Calculated properties

compound & symmetry & system & functional & result \\
\hline
Ba$_{2}$BO$_{3}$Br & P$\bar{3}$m1, #164 & at 300 K & DFT-r2SCAN & median speed of the phonons responsible for heat conduction along the easiest heat-flow direction 1.6 km/s; median τ$_{ph}$ (heat carriers, highest-κ direction) 9.7 ps \\
ZrGe2 & Cmcm & at 600 K & DFT-r2SCAN & median speed of the phonons responsible for heat conduction along the easiest heat-flow direction 1.9 km/s; median τ$_{ph}$ (heat carriers, highest-κ direction) 4.3 ps \\
Bi$_{2}$Sr$_{2}$O$_{2}$Se$_{3}$ & C2/m, #12 & at 300 K & DFT-r2SCAN & median speed of the phonons responsible for heat conduction along the easiest heat-flow direction 1.3 km/s; median τ$_{ph}$ (heat carriers, highest-κ direction) 3.8 ps \\
SnTe2Se6 & C2/m & at 300 K & r2SCAN+rVV10 & median v$_{g}$ (heat carriers, lowest-κ direction) 1.2 km/s; median relaxation time of heat-carrying phonons along the lowest-κ direction 37 ps \\
MnLaOTe$_{2}$ & C2/m, #12 & at 300 K & DFT-r2SCAN & median v$_{g}$ (heat carriers, lowest-κ direction) 1.1 km/s; median relaxation time of heat-carrying phonons along the lowest-κ direction 10 ps \\
VAlInF$_{6}$ & P312, #149 & at 300 K & r2SCAN+U & median speed of the phonons responsible for heat conduction along the easiest heat-flow direction 1.5 km/s; median τ$_{ph}$ (heat carriers, highest-κ direction) 1.3 ps \\
Ba$_{3}$CoC$_{3}$N$_{3}$ & P6$_{3}$/m, #176 & at 300 K & DFT-r2SCAN & median v$_{g}$ (heat carriers, lowest-κ direction) 1.4 km/s \\
Al$_{3}$BC$_{3}$ & P6$_{3}$cm, #185 & at 300 K & DFT-r2SCAN & median speed of the phonons responsible for heat conduction along the easiest heat-flow direction 4.8 km/s; median τ$_{ph}$ (heat carriers, highest-κ direction) 55 ps \\
WCrO$_{4}$ & Cmmm, #65 & at 300 K & r2SCAN+U & median v$_{g}$ (heat carriers, lowest-κ direction) 2.6 km/s; median relaxation time of heat-carrying phonons along the lowest-κ direction 25 ps \\
NiTaS$_{5}$ & Cmcm, #63 & at 300 K & r2SCAN+rVV10 & median v$_{g}$ (heat carriers, lowest-κ direction) 1.8 km/s; median relaxation time of heat-carrying phonons along the lowest-κ direction 84 ps \\
monoclinic indium(II) selenide & - & at 600 K & r2SCAN+rVV10 & median v$_{g}$ (heat carriers, lowest-κ direction) 1.0 km/s; median relaxation time of heat-carrying phonons along the lowest-κ direction 9.6 ps \\
VCrLi$_{2}$O$_{4}$ & C2/m, #12 & at 600 K & r2SCAN+U & median speed of the phonons responsible for heat conduction along the easiest heat-flow direction 3.4 km/s; median τ$_{ph}$ (heat carriers, highest-κ direction) 1.1 ps \\